Crystal, Symmetry, Case, Method, Short-wavelength limit of anomalous group-velocity dispersion in a waveguide [nm]
tetragonal O6 Sr2 Ta1 Y1, #87, -, "MPB, on r2SCAN with the gap of HSE06", 598
LaB3O6, R3, gap: G0W0, "MPB, on r2SCAN with the gap of G0W0 from r2SCAN", 442
monoclinic Hf6 O20 Si1 Sn3, #13, gap: G0W0, "MPB, on r2SCAN with the gap of G0W0 from r2SCAN", 506
tetragonal Lu2 O7 Si2, #92, -, "MPB, on r2SCAN with the gap of HSE06", 529